crystal	space group	case	theory	result
tetragonal Ba2SrNSb	P4/mmm, No. 123	on the lattice of Ba2SrNBi	HISS+SOC	calculated lowest direct bandgap 0.620 eV
half-Heusler TiNiPb	F-43m	-	hybrid DFT (HSE06)	calculated lowest direct bandgap 1.516 eV; direction-averaged hole mass mh (harmonic mean) 0.695 m0
TlCuZrSe3	Cmcm	(110) surface, 3.7 Å film	hybrid DFT (HSE06)	calculated lowest direct bandgap 0.918 eV
cubic Pb2CoNbO6	Fm-3m, No. 225	-	DFT-LDA	calculated lowest direct bandgap 0.623 eV
AuAgBr6	P312	-	rMS-RPBEl	calculated lowest direct bandgap 0.348 eV
Sn2SSe	-	2D form, +0.75% biaxial strain in its plane	WC	calculated lowest direct bandgap 0.995 eV
hexagonal FrScTe2	P63/mmc, No. 194	-	DD-PBE0	calculated lowest direct bandgap 1.931 eV
orthorhombic Ag2GeS2Se(100) surface	Cmc21, No. 36	5.9 Å film	hybrid DFT (HSE06)	calculated lowest direct bandgap 2.541 eV